GGA-PBEsol gives ZnCdGe2N4 in Pc a cell volume of 195.1 Å³, a number of formula units Z of 2 and a volume per atom of 12.19 Å³.
r²SCAN predicts that NiTeSe in P3m1 has a cell volume (Z = 1) of 62.08 Å³.
GGA-PBE gives BaCaHf2O6 in I-42m a cell volume of 279.4 Å³ and a number of atoms in the cell of 20.
r²SCAN gives W2PN3 in Cm a cell volume (Z = 2) of 132.1 Å³ and a volume per atom of 11.01 Å³.
HSE06+D3(BJ) predicts that Sb4Se4TeS in P2/m has a cell volume of 256.9 Å³ and a number of atoms in the cell of 10.
PET-OMat-S (machine-learned potential) gives Mg2Y2Rh4Sn3Si in Cm a cell volume (24 atoms) of 468.2 Å³.
r2SCAN+U predicts that NaCrW2O8 in P2/c has a cell volume (Z = 2) of 278.4 Å³.
r²SCAN gives ZrAl3C3 in R3m a cell volume (hexagonal axes) of 246.5 Å³ and a number of formula units Z of 3.
r²SCAN gives WCu in P63/mmc a cell volume of 60.00 Å³ and a number of formula units Z of 2.
r²SCAN gives CaAgCu in P4/nmm a cell volume (6 atoms) of 128.0 Å³.
GGA-PBEsol gives ZrPtIn5 in P4/mmm a cell volume (7 atoms) of 152.1 Å³.
HSE gives In4As2NP in Cm a cell volume of 384.7 Å³ and a number of formula units Z of 2.